r2SCAN+rVV10 gives Pd3Se4 (R-3m, #166) an avg. Bader vol. (Pd) of 16.2 Å³ and an avg. Bader vol. (Se) of 21.9 Å³. LAK gives AgAl3As2Te2 (P-4m2, #115) a computed energy gap of 1.36 eV. r2SCAN+SOC predicts that valence-band holes in KCuHfS3 (Cmcm, #63) (remark: The undoped crystal's own electrons and holes change the coefficient by 10 μV/K or more up to 10¹⁸ per cm³ at 900 K, and the second set's often at heavier doping and lower temperature too. Those values hang on the gap, and on giving electrons and holes the same relaxation time. r2SCAN usually makes a gap too narrow. HSE06 gives these bands a gap of 1.64 eV) has a thermopower S with 1e+18 carriers/cm³ at 900 K of 389 μV K⁻¹, a thermopower S with 1e+19 carriers/cm³ at 900 K of 442 μV K⁻¹, a thermopower S with 1e+20 carriers/cm³ at 900 K of 250 μV K⁻¹ and a thermopower S with 1e+21 carriers/cm³ at 900 K of 80 μV K⁻¹. r2SCAN+U predicts that CrIrF6 (R-3, #148) has a modulus of elasticity in shear of 36.2 GPa, a Young's modulus of 89.1 GPa, a negative ratio of transverse to axial strain of 0.23, a crystal density of 6.29 g cm⁻³, a bulk modulus of 52.9 GPa and an elastic anisotropy (universal index) of 3.9. HSE predicts that BaSrMg4In2Ga2 (Amm2, #38) has an electronic density of states near the Fermi level (within about 0.4 eV) of 0.442 states/eV per atom, a VRH shear modulus G of 26.77 GPa, a Young's modulus E in the Hill approximation of 65.12 GPa, a maximum zone-centre phonon frequency ω_max of the modelled cell of 228.3 1/cm, a mixing enthalpy with respect to I4mm BaMg2InGa and I4mm SrMg2InGa of 2.867 meV per atom and a Poisson's ratio (Voigt–Reuss–Hill average) of 0.216. r²SCAN predicts that Zr5AuIn4 (P4/mmm, #123) has a R at λ = 450 nm of 45 %, a R at λ = 550 nm of 46 %, a R at λ = 633 nm of 48 % and a R at λ = 650 nm of 48 %. r²SCAN predicts that LaClF2 (Cmcm, #63) has a hole effective mass along the c axis of 1.1 mₑ and a hole effective mass along [010] of 20 mₑ. HSE gives Zr_{Hf} in a-La18.18Hf18.18O63.64 (at.%) (mean value for the sites sampled) (remark: this method missed its lab check; a learned potential made the glass) a -1 → 0 charge transition level above the valence band top, atoms fixed in the relaxed structure of charge state -1 of 3.50 eV and a vertical CTL (-1 → 0) depth from the CBM of 1.83 eV. r²SCAN predicts that Zr6MoCo5 (Cmmm, #65) has a Drude plasma frequency of 3.80 eV, an rms electron group velocity at EF of 3.91 ×10⁵ m/s, a ρλ of 14.8 ×10⁻¹⁶ Ω m², a smallest principal plasma frequency of 3.66 eV, a highest plasma frequency ωp in any direction of 3.89 eV and a ρλ product along the best axis of 14.6 ×10⁻¹⁶ Ω m². r²SCAN predicts that MgIrPdAl (F-43m, #216) has an unscreened Drude plasma energy of 6.17 eV, a lowest plasmon energy of 18.53 eV, a negative of the ratio of the real to the imaginary part of the permittivity at 633 nm of 0.68, a percentage of solar radiation absorbed by an opaque slab of 34 %, a luminous transmittance T_lum for a 10 nm thin film of 34 % and an interband ε2 averaged over 800–2500 nm of 30. r²SCAN gives Cs2H2As2O7 (C2/c, #15) an electron band mass of 0.55 mₑ. HSE gives B2 CoFe (Pm-3m, #221) (+2.4% (110) biaxial strain, out-of-plane dimension fixed) (remark: without LO-TO splitting) a maximum zone-center phonon frequency (no LO-TO splitting) of 263 1/cm. r2SCAN+SOC predicts that valence-band holes in ZnGaAlTe4 (I-4, #82) has a thermopower S with 1e+18 carriers/cm³ at 300 K of 484 μV K⁻¹, a thermopower S with 1e+19 carriers/cm³ at 300 K of 289 μV K⁻¹, a thermopower S with 1e+20 carriers/cm³ at 300 K of 119 μV K⁻¹ and a thermopower S with 1e+21 carriers/cm³ at 300 K of 37 μV K⁻¹. PET-OMat-S (machine-learned potential) predicts that PtPd (P-6m2, #187) has an E_form of -0.01 eV/atom. r²SCAN predicts that P3TeO9 (Cc, #9) has an avg. Bader vol. (P) of 2.9 Å³, an avg. Bader vol. (Te) of 20.4 Å³ and an avg. Bader vol. (O) of 16.5 Å³. r2SCAN with HSE06 band edges gives O_{i} in polonium dioxide (PoO2) (Fm-3m, #225) (remark: further charges may be stable) a (4+/2−) thermodynamic transition level above the valence band edge of 0.72 eV and a (4+/2−) thermodynamic transition level below the conduction band edge of 1.87 eV. r2SCAN+rVV10, against HSE06's band edges gives N_{O} in Zr3GeO7 (C2/c, #15) an EA − EV of 0.86 eV and a depth of the deepest energy level introduced by nitrogen of 0.86 eV. HSE06+SOC predicts that electrons in KGaH2 (Cmcm) has a thermopower S with 1e+18 carriers/cm³ at 900 K of -506 μV K⁻¹, a thermopower S with 1e+19 carriers/cm³ at 900 K of -312 μV K⁻¹ and a thermopower S with 1e+20 carriers/cm³ at 900 K of -147 μV K⁻¹. HSE gives Dy_{i} in Dy2OS2 (Pnma, #62) (remark: 4f levels left out) a (3+/2+) thermodynamic transition level above the valence band edge of 2.11 eV, a (3+/2+) thermodynamic transition level below the conduction band edge of 1.02 eV, a (2+/+) thermodynamic transition level above the valence band edge of 2.68 eV, a (2+/+) thermodynamic transition level below the conduction band edge of 0.45 eV, a (+/0) thermodynamic transition level above the valence band edge of 3.00 eV and a (+/0) thermodynamic transition level below the conduction band edge of 0.13 eV. r2SCAN+rVV10 and r2SCAN gives K3MoO(SH)S3 (Pmn21, #31) a wavenumber ν̃ of the most intense IR line of 879 1/cm, an intensity of the strongest IR band of 484 km/mol, an infrared intensity sum of 2081 km/mol and a maximum polar LO phonon wavenumber of 2630 1/cm. HSE03 predicts that Ti4AgAl5 (P4/mmm) (on the lattice of Ni4AgAl5) has an electronic density of states near the Fermi level (within about 0.2 eV) of 0.470 states/eV per atom. r²SCAN gives Dy3Pd2Ga9 (Immm, #71) an average partial charge on dysprosium by Bader partitioning of 1.51 e, an average partial charge on palladium by Bader partitioning of -0.83 e and an average partial charge on gallium by Bader partitioning of -0.32 e. r²SCAN gives LiCa2Mn2P3 (P63/mmc) a maximum local moment m_max of 3.78 Bohr magnetons, a magnetization of 0.00 T and an E(lowest non-FM order) − E(FM) of -408 meV per magnetic atom. r²SCAN predicts that the 119Sn Mössbauer spectrum of HfZr3Sn2 (P-4m2, #115) has a Sn isomer shift δ (vs. CaSnO3 or SnO2) of 1.64 mm/s, a Sn quadrupole splitting of 0.29 mm/s and a ηQ(Sn) of 0.26. r²SCAN predicts that Gd3YV4O16 (C222, #21) has a closest V–O contact distance of 1.71 angstrom, a closest Y–O contact distance of 2.31 angstrom and a closest Gd–O contact distance of 2.33 angstrom. r²SCAN gives MgTi5Ga3 (P63/mcm, #193) a net magnetization of 0.00 Bohr magnetons per atom. r2SCAN+U gives CaV4O8 (C2/m, #12) an E_form of -2.61 eV/atom. r²SCAN predicts that VPd (110) (Pnma, #62) (5.9 Å thick film) (remark: doubtful: the cells may be in different spin or electronic states, so their differences needn't come from the stated change) has a surface energy per unit area of 1.63 J/m². r2SCAN+U shifted to the HSE06 gap gives K3Ca2UO6 (C2/m, #12) an index of refraction at 589 nm for light polarized perpendicular to the ab-plane of 1.79, a refractive index along the b axis at 589 nm of 1.85 and a refractive index along the a axis at 589 nm of 1.85. r²SCAN predicts that TiVRuSn (F-43m) has a magnetization of 0.55 T. WC predicts that TaPd2Zn (P4/mmm, #123) has an electronic density of states near the Fermi level (within about 0.2 eV) of 0.485 states/eV per atom. r²SCAN predicts that KCu2NbS4 (Ama2, #40) has a maximum polar LO phonon wavenumber of 459 1/cm.